[HSE06 with spin–orbit coupling] YLaO₂Te (I4mm, #107), n-type conduction: (PF/τ)_max (300 K) = 12 ×10¹⁰ W/(m K² s), (PF/τ)_max (600 K) = 24 ×10¹⁰ W/(m K² s), (PF/τ)_max (900 K) = 35 ×10¹⁰ W/(m K² s)
[HSE06 with spin–orbit coupling] MgBaSi (Pnma, #62), n-type conduction: (PF/τ)_max (300 K, abs(S) ≥ 100 μV/K) = 5.4 ×10¹⁰ W/(m K² s), (PF/τ)_max (600 K, abs(S) ≥ 100 μV/K) = 24 ×10¹⁰ W/(m K² s)